Calculated properties

PBEsol+DMFT predicts that Pd$_2$S$_3$ (#166) (at 4.5 GPa) has a linear specific heat coefficient γ of 3.300 mJ/(mol K²).
PBEsol+DMFT gives L12 Pd$_3$Sn (#221) a linear specific heat coefficient γ of 1.564 mJ/(mol K²).
PBEsol+DMFT gives Fe$_2$Co (#187) a linear specific heat coefficient γ of 16.395 mJ/(mol K²).
PBEsol+DMFT predicts that Ti3SiO (Pm-3m) has a linear specific heat coefficient γ of 22.340 mJ/(mol K²).
PBEsol+DMFT predicts that Ni$_2$GeSb (#187) has a linear specific heat coefficient γ of 6.304 mJ/(mol K²).
PBEsol+DMFT predicts that CaPdS$_2$O (#63) has a linear specific heat coefficient γ of 9.175 mJ/(mol K²).
PBEsol+DMFT gives MoWCo$_8$Pt$_2$ (#31) (2 + 2 superlattice) a linear specific heat coefficient γ of 110.58 mJ/(mol K²).
PBEsol+DMFT predicts that a (100)-cut slab of CrRh$_3$ (about 8 Å thick, with Ga for the outermost Cr) has a linear specific heat coefficient γ of 21.640 mJ/(mol K²).
PBEsol+DMFT predicts that Ir4CoAl5 (P4/mmm) (+2.4% biaxial strain in the (001) plane) has a linear specific heat coefficient γ of 8.65 mJ/(mol K²).
PBEsol+DMFT gives NiS$_2$ (#58) a linear specific heat coefficient γ of 10.983 mJ/(mol K²).
PBEsol+DMFT predicts that Mn$_2$AlB$_2$ MAB phase (+3% biaxial strain in the (001) plane) has a linear specific heat coefficient γ of 22.165 mJ/(mol K²).
PBEsol+DMFT predicts that HfNbTaTiC$_4$ (#2) has a linear specific heat coefficient γ of 5.600 mJ/(mol K²).
PBEsol+DMFT predicts that RuAl$_3$ (#194) has a linear specific heat coefficient γ of 2.444 mJ/(mol K²).
PBEsol+DMFT gives Zr$_3$VC$_2$P$_2$ (#164) a linear specific heat coefficient γ of 8.320 mJ/(mol K²).
PBEsol+DMFT gives CsCl-type RhIn (#221) (-2% biaxial strain in the (001) plane) a linear specific heat coefficient γ of 1.714 mJ/(mol K²).
PBEsol+DMFT gives TaRhIrAl (Pmmm) a linear specific heat coefficient γ of 6.892 mJ/(mol K²).